Calculated properties

At the r2SCAN level, monoclinic Sr2NpO5 (space group C2/c) shows an energy above the convex hull of 0.0 meV/atom, a cohesive energy Ec of 6.05 eV/atom, a ρ_calc of 6.37 g/cm^3 and a spin-orbit-corrected formation energy per atom of -3.319 eV/atom.

According to PBEsol, MgCdBe2Te4 (space group P3m1) (remark: doubtful) has a conduction-band effective mass of 0.18 mₑ.

According to r2SCAN, rhombohedral TlRu(PO4)2 (space group R-3) has an in-plane electron effective mass m*ab of 1.9 mₑ.

At the HSE06 level, orthorhombic Mn2Fe2HfZrSi4 (space group C222) shows a calculated energy gap of 0.00 eV.